Within r2SCAN, intermetallic Zr6MoIr5 [Cmmm, no. 65] is found to have a N(E_F) including spin-orbit coupling of 0.56 per eV per atom.